Simulation summary

epsilon-indium(III) sulfide by r2SCAN+rVV10 → largest principal value of the r2SCAN BTE lattice thermal conductivity tensor at 300 K 4.79 W/m·K
MgHfTeO6 (P312), temperature: 300 by r2SCAN meta-GGA → largest principal value of the r2SCAN BTE lattice thermal conductivity tensor at 300 K 19.34 W/m·K, isotope-pure κph at T = 300 K, averaged over directions (BTE, r2SCAN) 16.68 W/m·K, 4-phonon to total scattering rate ratio for heat-carrying modes (phonon BTE, r2SCAN, 300 K) 2.5 %, MFP below which phonons contribute 50% of κ_lat at 300 K (r²SCAN, BTE) 87.9 nm, phononic thermal conductivity κph parallel to the crystallographic a axis at 300 K from the BTE at the r2SCAN level 14.96 W/m·K, component of the lattice thermal conductivity tensor along b at 300 K (DFT-r2SCAN, BTE) 14.96 W/m·K
orthorhombic silicon diarsenide by r2SCAN+rVV10 → largest principal value of the r2SCAN BTE lattice thermal conductivity tensor at 300 K 42.80 W/m·K
NaLiBa2B2S6 (P21/c), temperature: 300 by r2SCAN meta-GGA → largest principal value of the r2SCAN BTE lattice thermal conductivity tensor at 300 K 0.85 W/m·K, isotope-pure κph at T = 300 K, averaged over directions (BTE, r2SCAN) 0.75 W/m·K, 4-phonon to total scattering rate ratio for heat-carrying modes (phonon BTE, r2SCAN, 300 K) 16.3 %, MFP below which phonons contribute 50% of κ_lat at 300 K (r²SCAN, BTE) 23.8 nm, phononic thermal conductivity κph parallel to the crystallographic a axis at 300 K from the BTE at the r2SCAN level 0.70 W/m·K, component of the lattice thermal conductivity tensor along b at 300 K (DFT-r2SCAN, BTE) 0.85 W/m·K